DFT results

We ran r2SCAN on cubic AlRhRuTa [#216] and found that its imaginary dielectric function ε2 (interband only) at 3 eV is 21 and its imaginary dielectric function ε2 (interband only) at 5 eV is 12.

We ran r2SCAN+rVV10 on tetragonal Zn2SiSe4 [#82] (temperature: 300) and found that its r2SCAN-BTE phonon thermal conductivity at 300 K, maximised over all directions is 7.95 W/m·K, its lattice contribution to the thermal conductivity at 300 K (directional average, single isotope per element, r2SCAN + BTE) is 7.68 W/m·K, its four-phonon (4ph) share of scattering among the phonons responsible for heat transport at 300 K from the Peierls–Boltzmann equation in r2SCAN is 7.0 %, its phonon mean-free-path at a normalised accumulated thermal conductivity of 0.5 at 300 K (Peierls–Boltzmann equation, r²SCAN) is 95.4 nm, its κL along a at 300 K (BTE, r2SCAN) is 7.95 W/m·K and its κL along b at 300 K (r2SCAN, phonon BTE) is 7.95 W/m·K.

We ran DD-RSH-CAM on tetragonal MgLiBN2 [#119] and found that its theoretical direct band gap is 6.202 eV.

We ran r2SCAN on Zr2CuAl [Amm2] and found that its average Bader volume per Zr atom is 17.4 Å^3, its average Bader volume per Cu atom is 21.5 Å^3 and its average Bader volume per Al atom is 18.4 Å^3.

When tetragonal RhGaCoO4 [#91] is calculated with r2SCAN+U, the nearest-neighbour bond length d(Co–O) is 1.99 Å, the nearest-neighbour bond length d(Ga–O) is 1.99 Å and the nearest-neighbour bond length d(Rh–O) is 2.05 Å.

When half-Heusler PbAuDy is calculated with r2SCAN, the Dy 5d contribution to N(EF) in states per eV per Dy atom is 0.065, the Au 5d contribution to N(EF) in states per eV per Au atom is 0.003, the Pb 6s contribution to N(EF) in states per eV per Pb atom is 0.00 and the Pb 6p contribution to N(EF) in states per eV per Pb atom is 0.018.

We ran r2SCAN+rVV10 on LaSnTe [I4/mmm] and found that its mean net atomic charge of La from Bader analysis is 1.60 e, its mean net atomic charge of Sn from Bader analysis is -0.48 e and its mean net atomic charge of Te from Bader analysis is -1.12 e.

We ran HSE06 on orthorhombic UBiBaKO7 [#74] and found that its magnetization M is 0.00 μB/atom.

We ran r2SCAN on the neutral Li vacancy in cubic GaRhLi2 [#216] (4a position, fractional coordinates 0, 0, 0, lithium-rich environment) and found that its defect formation energy (no ionic relaxation) is 1.32 eV and its change in total magnetic moment is 0.0 μ_B.

When InNb6Te3Se5 [P-6] is calculated with r2SCAN, the nearest-neighbour bond length d(Nb–Se) is 2.58 Å, the nearest-neighbour bond length d(Nb–Te) is 2.76 Å and the nearest-neighbour bond length d(In–Se) is 3.40 Å.

We ran r2SCAN on orthorhombic Ga4RhSc [#63] and found that its optical absorption per unit volume of a small spherical particle in water between 400 and 700 nm is 12 μm²/μm³ and its optical absorption per unit volume of a small spherical particle in water between 700 and 1350 nm is 4.3 μm²/μm³.

When orthorhombic Y3NS3 [#62] is calculated with r2SCAN, the root-mean-square displacement of Y along one axis at 0 K is 0.039 Å, the root-mean-square displacement of N along one axis at 0 K is 0.055 Å and the root-mean-square displacement of S along one axis at 0 K is 0.051 Å.

We ran HSE06 on a cubic RuBa2LiO6(1 1 0) slab [#225] (film thickness 11.3 Å) and found that its magnetization M is 0.10 μB/atom.

When monoclinic C6H6LiNO4 [#14] is calculated with r2SCAN+rVV10, the in-plane me* is 6.3 m_e, the density-of-states mass of conduction electrons is 4.7 m_e, the conduction-band effective DOS at 300 K is 2.5e+20 cm⁻³, the energy separation between the two lowest conduction bands is 0.00 eV, the hole effective mass mh* is 6.0 m_e and the hole effective mass parallel to the layers is 15 m_e.

We ran r2SCAN+rVV10 on Cd(0001) deposited on corundum-structured In2O3(0001) and found that its interface distance d_int is 1.94 Å.

When Si0.59Ca0.41Ox glass is calculated with r2SCAN (remark: a learned potential made the glass), the total dielectric constant (electronic + ionic) is 7.675.

When a hexagonal Nb3ThO6(0001) slab [#182] is calculated with r2SCAN, the γ_surf is 1.38 J m⁻².

When a two-dimensional structure of CdI2-type CaI2 (thickness of 2 layers) is calculated with rVV10, the cleavage energy Ecl is 0.24 J m⁻².

We ran r2SCAN on monoclinic UAg2K2S4 [#12] and found that its abs(m_spin) on U (SOC) is 1.85 μ_B and its total spin moment M_spin with spin–orbit coupling (SOC) is 1.91 μB per formula unit.

When cubic GaNi6Sc12 [#204] is calculated with r2SCAN, the mean net atomic charge of Sc from Bader analysis is 1.26 e, the mean net atomic charge of Ni from Bader analysis is -1.90 e and the mean net atomic charge of Ga from Bader analysis is -2.63 e.

We ran r2SCAN+U on rhombohedral VCrO3 [#148] and found that its average Bader volume per Cr atom is 7.7 Å^3, its average Bader volume per V atom is 7.8 Å^3 and its average Bader volume per O atom is 11.4 Å^3.

We ran r2SCAN+rVV10 on LiCu2O2 [Pnma] and found that its magnetization M is 0.00 μB/atom.

We ran r2SCAN on tetragonal GaZn2Pd4Mg [#123] and found that its density of electronic states g(E) within roughly 0.4 eV on either side of the Fermi level is 0.296 states/eV per atom.

We ran r2SCAN on tetragonal Ti3Eu2Na2O10 [#139] and found that its imaginary dielectric function ε2 (interband only) at 0.5 eV is 7.8, its imaginary dielectric function ε2 (interband only) at 0.75 eV is 3.3, its imaginary dielectric function ε2 (interband only) at 1 eV is 1.3, its imaginary dielectric function ε2 (interband only) at 1.25 eV is 1.6, its imaginary dielectric function ε2 (interband only) at 1.5 eV is 2.1 and its imaginary dielectric function ε2 (interband only) at 2 eV is 0.64.